[LDA] L11 PtCu [R-3m, #166]: volume of the unit cell (hexagonal axes) = 78.89 Å³, number of formula units Z = 3, volume per atom = 13.15 Å³
[r²SCAN] tetragonal MnPt5As [P4/mmm, #123]: volume of the unit cell = 110.7 Å³, number of atoms in the cell = 7, volume per atom = 15.81 Å³
[LDA] ZrVSb [I4/mmm]: volume of the unit cell = 222.4 Å³, number of atoms in the cell = 12, volume per atom = 18.53 Å³
[r2SCANh] Hg12Cd11CrO24 [C2/m]: volume of the unit cell (96 atoms) = 1538 Å³
[MACE-MPA-0 (machine-learned potential)] trigonal Ta2N [P-31m, #162]: volume of the unit cell (Z = 3) = 122.1 Å³
[r²SCAN] hexagonal CaMn6GaGe5 [P-6m2, #187]: volume of the unit cell (13 atoms) = 204.5 Å³
[SevenNet-0 (machine-learned potential)] L12 Pd3Fe: volume of the unit cell = 59.27 Å³, number of atoms in the cell = 4, volume per atom = 14.82 Å³
[r²SCAN] hexagonal Pd6GeSi2 [P-62m, #189]: volume of the unit cell (Z = 1) = 130.2 Å³, volume per atom = 14.47 Å³
[HISS] NiB [P63/mmc]: volume of the unit cell = 32.95 Å³, number of atoms in the cell = 4
[WC] Cs4PdNiAs4 [C2/m]: volume of the unit cell (Z = 2) = 634.9 Å³
[GGA-PBEsol] rhombohedral YTiO3 [R3c, #161]: volume of the unit cell (hexagonal axes, Z = 6) = 351.4 Å³
[r²SCAN] Ca2BiNbO6 [C2/m]: volume of the unit cell = 279.2 Å³, number of formula units Z = 2, volume per atom = 13.96 Å³